First-principles data

orthorhombic Y3Rh2Si3 [Cmcm, #63] was studied in r2SCAN meta-GGA, where its ρ equals 6.05 g cm⁻³, its formation energy with respect to competing phases equals 2 meV atom⁻¹, its crystal binding energy relative to isolated atoms equals 5.71 eV/atom and its total density of states (TDOS) at E_F equals 0.47 per eV per atom. B26Fe58Mo5Zr11 metallic glass was studied in r2SCAN meta-GGA (remark: a learned potential made the glass), where its mass density equals 7.212 g cm⁻³ and its ΔE_f equals -0.046 eV/atom. Within r2SCAN meta-GGA, TaPt6Sn [P4/mmm] is found to have a ρ of 19.03 g cm⁻³, an average nearest-neighbor distance of 2.776 angstrom, a unit cell dimension a of 3.993 angstrom, a length of lattice vector c of 8.047 angstrom and a ⟨d⟩ from the Ta site to its 12 NNs of 2.782 angstrom. Within r2SCAN meta-GGA, monoclinic Hg3Be4Te7 [C2, #5] is found to have a ρ of 6.65 g cm⁻³, a formation energy with respect to competing phases of 26 meV atom⁻¹ and a crystal binding energy relative to isolated atoms of 2.65 eV/atom. tetragonal Ti2Ge [I4/mmm, #139] was studied in r2SCAN meta-GGA, where its ρ equals 5.72 g cm⁻³, its formation energy with respect to competing phases equals 24 meV atom⁻¹, its crystal binding energy relative to isolated atoms equals 5.06 eV/atom and its total density of states (TDOS) at E_F equals 0.68 per eV per atom. Within HSE06 hybrid DFT, hexagonal Cs4RbKAs2 [P-6m2, #187] is found to have a ρ of 3.634 g cm⁻³, an average nearest-neighbor distance of 3.674 angstrom, a unit cell dimension a of 6.075 angstrom, a length of lattice vector c of 11.53 angstrom and a ⟨d⟩ from the As site to its 11 NNs of 3.836 angstrom. tetragonal Co5Ga4Ge [P4/mmm, #123] was studied in r2SCAN meta-GGA, where its ρ equals 9.15 g cm⁻³. Within r2SCAN meta-GGA, calcium-ferrite-type CaGa2O4 [Pnma, #62] is found to have a ρ of 5.61 g cm⁻³, a formation energy with respect to competing phases of 0 meV atom⁻¹ and a crystal binding energy relative to isolated atoms of 5.16 eV/atom. Within r2SCAN+rVV10, tetragonal AcAgBi2 [P4/nmm, #129] is found to have a ρ of 10.42 g cm⁻³, a formation energy with respect to competing phases of -35 meV atom⁻¹, a crystal binding energy relative to isolated atoms of 3.70 eV/atom and a total density of states (TDOS) at E_F of 0.29 per eV per atom. orthorhombic Th2Fe3Si4 [Cmcm, #63] was studied in r2SCAN meta-GGA, where its ρ equals 8.21 g cm⁻³, its formation energy with respect to competing phases equals 6 meV atom⁻¹, its crystal binding energy relative to isolated atoms equals 5.52 eV/atom and its total density of states (TDOS) at E_F equals 0.53 per eV per atom. Within r2SCAN+rVV10, monoclinic MnGeSi2N5 [Cm, #8] is found to have a ρ of 4.76 g cm⁻³, a formation energy with respect to competing phases of 146 meV atom⁻¹ and a crystal binding energy relative to isolated atoms of 5.34 eV/atom. monoclinic Eu4O4SeS [C2/m, #12] was studied in DFT (PBEsol), where its ρ equals 7.449 g cm⁻³, its average nearest-neighbor distance equals 2.425 angstrom, its unit cell dimension a equals 15.11 angstrom, its b equals 3.854 angstrom, its length of lattice vector c equals 6.679 angstrom and its interaxial angle β in the conventional cell equals 116.2 degrees. monoclinic Zr3Co2 [C2/m, #12] was studied in r2SCAN meta-GGA, where its ρ equals 7.24 g cm⁻³. Within r2SCAN+rVV10, trigonal PdAu2Te6 [P-31m, #162] is found to have a ρ of 9.22 g cm⁻³, a formation energy with respect to competing phases of 7 meV atom⁻¹, a crystal binding energy relative to isolated atoms of 3.17 eV/atom and a total density of states (TDOS) at E_F of 0.51 per eV per atom. Within r2SCAN+D3(BJ), hexagonal CS2 (carbon bisulfide) [P6_3/mmc, #194] (external pressure of 1.5 GPa) is found to have a ρ of 3.170 g cm⁻³, an average nearest-neighbor distance of 2.126 angstrom and a minimum distance from C to any other atom of 2.126 angstrom. When CS2 (phase not stated) at ambient pressure is measured, the density is 1.5539 g/cm³ (157.5 K). orthorhombic Rb2PbCl2F2 [Pnma, #62] was studied in r2SCAN+rVV10, where its ρ equals 4.37 g cm⁻³ and its crystal binding energy relative to isolated atoms equals 3.69 eV/atom. amorphous Al50La30Y13Ti7 oxide was studied in r2SCAN+rVV10 (remark: a learned potential made the glass), where its mass density equals 4.607 g cm⁻³, its modulus of elasticity in tension equals 99.670 GPa, its average cation coordination number equals 5.455, its average bond length equals 2.161 angstrom and its ΔE_f equals -3.494 eV/atom. CsY3Zr5N9 [P3m1] was studied in r2SCAN+rVV10, where its ρ equals 6.52 g cm⁻³, its crystal binding energy relative to isolated atoms equals 6.69 eV/atom and its total density of states (TDOS) at E_F equals 0.181 per eV per atom. CsCdAuS2 [Cmme] was studied in r2SCAN+rVV10, where its ρ equals 6.10 g cm⁻³, its formation energy with respect to competing phases equals -15 meV atom⁻¹ and its crystal binding energy relative to isolated atoms equals 3.29 eV/atom. orthorhombic Be4Ga3Ge2As3Te4 [P222_1, #17] was studied in r2SCAN+rVV10, where its ρ equals 5.18 g cm⁻³, its formation energy with respect to competing phases equals 45 meV atom⁻¹ and its crystal binding energy relative to isolated atoms equals 3.59 eV/atom. Within DFT (PBEsol), cubic Ru3Ge7 [Im-3m, #229] is found to have a ρ of 8.37 g cm⁻³, a formation energy with respect to competing phases of 33 meV atom⁻¹ and a total density of states (TDOS) at E_F of 0.43 per eV per atom. Within r2SCAN meta-GGA, monoclinic Y4Bi8Ta3WO28 [P2/m, #10] is found to have a ρ of 8.56 g cm⁻³, a formation energy with respect to competing phases of 73 meV atom⁻¹, a crystal binding energy relative to isolated atoms of 5.72 eV/atom and a total density of states (TDOS) at E_F of 0.14 per eV per atom. L21 YPd2In was studied in r2SCAN+rVV10, where its ρ equals 9.12 g cm⁻³, its crystal binding energy relative to isolated atoms equals 4.84 eV/atom and its total density of states (TDOS) at E_F equals 0.474 per eV per atom. Within r2SCAN meta-GGA, orthorhombic CdZnS2 [Amm2, #38] is found to have a ρ of 5.055 g cm⁻³, an average nearest-neighbor distance of 2.425 angstrom, a unit cell dimension a of 4.939 angstrom, a b of 5.175 angstrom, a length of lattice vector c of 6.219 angstrom and a ⟨d⟩ from the S site to its 5 NNs of 2.583 angstrom. Within r2SCAN+rVV10, monoclinic AlGeBi [Cc, #9] is found to have a ρ of 5.95 g cm⁻³, a formation energy with respect to competing phases of 80 meV atom⁻¹, a crystal binding energy relative to isolated atoms of 3.37 eV/atom and a total density of states (TDOS) at E_F of 0.00 per eV per atom. Ti3NbN4 [P3m1] was studied in r2SCAN meta-GGA, where its ρ equals 6.17 g cm⁻³, its formation energy with respect to competing phases equals 23 meV atom⁻¹, its crystal binding energy relative to isolated atoms equals 6.72 eV/atom and its total density of states (TDOS) at E_F equals 0.44 per eV per atom. Within r2SCAN meta-GGA, SnO [P-62m] is found to have a ρ of 6.688 g cm⁻³, an average nearest-neighbor distance of 2.277 angstrom, a unit cell dimension a of 5.946 angstrom, a length of lattice vector c of 3.277 angstrom and a mean distance between the Sn site and its first-shell neighbors of 2.439 angstrom. In experiments on SnO (tetragonal, P4/nmm), the density is 6.446 g/cm³ (273 K). Within r2SCAN meta-GGA, cubic MgWIr2 [Fm-3m, #225] is found to have a ρ of 16.26 g cm⁻³, a formation energy with respect to competing phases of 263 meV atom⁻¹, a crystal binding energy relative to isolated atoms of 6.10 eV/atom and a total density of states (TDOS) at E_F of 0.56 per eV per atom. Within r2SCAN+rVV10, amorphous indium germanium oxide (Ge/(In+Ge) = 0.19) (remark: a learned potential made the glass) is found to have a mass density of 6.57 g cm⁻³. Within a learned potential, a-S0.8Ge0.2 is found to have a mass density of 2.258 g cm⁻³, an atom density of 33.854 atoms/nm³ and an average CN of 2.404. Within r2SCAN+rVV10, orthorhombic ZnInNS [Pmn2_1, #31] is found to have a ρ of 5.46 g cm⁻³, a formation energy with respect to competing phases of 38 meV atom⁻¹ and a crystal binding energy relative to isolated atoms of 3.58 eV/atom. monoclinic Tl4RuO4 [C2/m, #12] was studied in r2SCAN meta-GGA, where its ρ equals 8.666 g cm⁻³, its average nearest-neighbor distance equals 2.140 angstrom, its unit cell dimension a equals 10.87 angstrom, its b equals 5.748 angstrom, its length of lattice vector c equals 7.747 angstrom and its interaxial angle β in the conventional cell equals 128.9 degrees.